Formula  Space group  System  observed  Theory  Remark  Result
1T-tin(IV) sulfide  -  -  density 4.5 g/cm³ (288 to 298 K), cohesive energy 3.49 eV per atom (heats of formation)  r²SCAN+rVV10  -  calculated density 4.39 g cm⁻³; energy above the lowest-energy combination of other phases -86 meV per atom; cohesive energy 3.73 eV atom⁻¹
C7H6AgF3N4O3S  No. 4  -  -  r²SCAN+rVV10  -  calculated density 2.38 g cm⁻³
HfSn15H64  P1  -  -  rev-vdW-DF2  -  calculated density 2.69 g cm⁻³; energy above the lowest-energy combination of other phases 289 meV per atom
low-temperature 4H-strontium manganite  -  -  -  r²SCAN+U  -  calculated density 5.42 g cm⁻³
MnSiTh  No. 62  -  -  SCAN  -  calculated density 8.65 g cm⁻³; density of states at the Fermi level 0.48 per eV per atom
ScSe2Tb  No. 166  -  -  r2SCAN  -  calculated density 6.77 g cm⁻³; energy above the lowest-energy combination of other phases 27 meV per atom; density of states at the Fermi level 0.50 per eV per atom
CuNi3Sn4Y2  No. 115  -  -  r2SCAN  -  calculated density 7.68 g cm⁻³
Gd7Ni2Te2  No. 44  -  -  r2SCAN  -  calculated density 8.11 g cm⁻³; energy above the lowest-energy combination of other phases 8 meV per atom; cohesive energy 4.52 eV atom⁻¹; density of states at the Fermi level 0.77 per eV per atom
AlBaSn3  No. 8  -  -  r2SCAN  -  calculated density 5.54 g cm⁻³; energy above the lowest-energy combination of other phases -1 meV per atom; cohesive energy 3.50 eV atom⁻¹; density of states at the Fermi level 0.11 per eV per atom
Ag2K2S4Ti  No. 3  C222 order with 50% unlike pairs  -  r2SCAN  -  calculated density 3.586 g cm⁻³; ⟨d_NN⟩ 2.592 Å
amorphous Fe77B13Mo10  -  -  -  r2SCAN  a learned potential made the glass  mass density (ρ) 7.80 g cm⁻³
AgCdInS3  No. 8  -  -  r²SCAN+rVV10  -  calculated density 4.86 g cm⁻³; energy above the lowest-energy combination of other phases 20 meV per atom; cohesive energy 3.34 eV atom⁻¹
BZr2  No. 166  -  -  r2SCAN  -  calculated density 6.29 g cm⁻³; energy above the lowest-energy combination of other phases 32 meV per atom; density of states at the Fermi level 0.53 per eV per atom
InNSn2  No. 160  -  -  r2SCAN  -  calculated density 7.184 g cm⁻³; ⟨d_NN⟩ 2.625 Å; lattice parameter a 3.297 Å; lattice parameter c 26.98 Å; mean distance d_avg of the 3 nearest atoms from the Sn site 2.506 Å
antimony(III) selenide  No. 166  -  Sb2Se3 (orthorhombic, Pnma): density 5.84 g/cm³  HSE06+D3  -  calculated density 6.27 g cm⁻³; energy above the lowest-energy combination of other phases 21 meV per atom
Sc2WO5  P21/c  -  -  r2SCAN  -  calculated density 6.46 g cm⁻³; energy above the lowest-energy combination of other phases 63 meV per atom; cohesive energy 6.93 eV atom⁻¹; density of states at the Fermi level 0.06 per eV per atom
tungsten semicarbide  No. 60  -  W2C (β): density 17.2 g/cm³  PBEsol  -  calculated density 17.09 g cm⁻³; energy above the lowest-energy combination of other phases 66 meV per atom; density of states at the Fermi level 0.47 per eV per atom
F4MoTl  No. 15  -  -  r²SCAN+U  -  calculated density 6.33 g cm⁻³; energy above the lowest-energy combination of other phases -13 meV per atom
Al2Ga2NSb3  No. 8  -  -  r2SCAN  -  calculated density 5.127 g cm⁻³; ⟨d_NN⟩ 2.284 Å; lattice parameter a 13.35 Å; b 4.017 Å; lattice parameter c 7.043 Å; interaxial angle β in the conventional cell 100.8 degrees
amorphous 72.4In2O3–27.6SiO2 (mol%)  -  -  -  r²SCAN+rVV10  a learned potential made the glass  mass density (ρ) 6.23 g cm⁻³
Re2TiW  No. 166  -  -  PBEsol  -  calculated density 16.79 g cm⁻³; energy above the lowest-energy combination of other phases 35 meV per atom; density of states at the Fermi level 0.34 per eV per atom
Ga3In2O12Y3 garnet  -  -  -  r2SCAN  -  calculated density 5.98 g cm⁻³; energy above the lowest-energy combination of other phases -9 meV per atom; cohesive energy 5.73 eV atom⁻¹
Li4N7Y2Zr3  No. 164  -  -  r2SCAN  -  calculated density 5.24 g cm⁻³; energy above the lowest-energy combination of other phases 13 meV per atom; cohesive energy 5.62 eV atom⁻¹; density of states at the Fermi level 0.11 per eV per atom
amorphous 64.1SnO2–25.4ZnO–10.5In2O3 (mol%)  -  -  -  r²SCAN+rVV10  a learned potential made the glass  mass density (ρ) 6.436 g cm⁻³; Young's modulus (Y) 118.921 GPa; mean cationic coordination number ⟨CN⟩ 5.462; mean bond length ⟨d⟩ 2.071 Å; energy of formation -1.727 eV atom⁻¹